Computed values

crystal, space group, method, result
MoFeAl4, P6_422, DFT (r2SCAN), volume of the conventional unit cell 259.9 Å³; number of formula units Z 3
Ca2TeCl2, P-3m1, DFT (r2SCAN), volume of the conventional unit cell (Z = 1) 141.2 Å³
NiAs-type PtSn, P6_3/mmc, DFT (PBEsol), volume of the conventional unit cell 80.12 Å³; number of formula units Z 2; volume per atom 20.03 Å³
(NH4)2NaVF6, Fm-3m, DFT (r2SCAN), volume of the conventional unit cell (72 atoms) 585.4 Å³
ordered Hf0.25Ti0.75O2, P-4m2, DFT (r2SCAN), volume of the conventional unit cell 121.3 Å³; number of atoms in the cell 12
SrVO3F, Pnma, DFT (r2SCAN), volume of the conventional unit cell 306.7 Å³; number of atoms in the cell 24
Zn3Fe8GaO16, Pm, r2SCAN+U, volume of the conventional unit cell 301.0 Å³; number of atoms in the cell 28
Be3Mn4Si3O12S, P-43n, vdW-DF-cx, volume of the conventional unit cell 562.1 Å³; number of formula units Z 2